DFT results

## Mg-In-Ga compound Mg₉InGa₂ (space group P4/mmm, no. 123)
r²SCAN results
DOS at EF: 0.39 per eV per atom

## ZnAs (space group Cm)
r²SCAN results
DOS at EF: 0.091 per eV per atom

## Mg3Ti2Al18 (space group Fd-3m)
r²SCAN results
DOS at EF: 0.34 per eV per atom

## Ru-Pd-Al compound RuPdAl₂ (space group P4/mmm, no. 123)
r²SCAN results
DOS at EF: 0.18 per eV per atom

## Ca₂GeN₂ (space group P4₂/mbc, no. 135)
r²SCAN results
DOS at EF: 0.055 per eV per atom

## La₃Ni₂Cu₂Si₄ (lanthanum nickel copper silicide) (space group Immm, no. 71)
r²SCAN results
DOS at EF: 0.67 per eV per atom

## K₂InAs₂ (potassium indium arsenide) (space group C2/m, no. 12)
r²SCAN+rVV10 results
DOS at EF: 0.17 per eV per atom

## Ca2Co(CN)2 (space group Ibam)
r²SCAN results
DOS at EF: 0.26 per eV per atom